Simulation summary

LaNiO3 (space group Imma)
functional: LAK
remark: doubtful: it includes the strain energy of another functional's geometry
relative energy vs. the R-3c polymorph: 0.19 meV atom⁻¹